Formula; Symmetry; Theory; Reflectivity at 450 nm [%]; Reflectivity at 550 nm [%]; Reflectivity at 633 nm [%]; Reflectivity at 650 nm [%]
La2MgZn4Ga3; P-4m2; r²SCAN; 56; 55; 56; 55
tetragonal PtCu15Au4 intermetallic; P4/mmm, no. 123; r²SCAN; 56; 64; 70; 71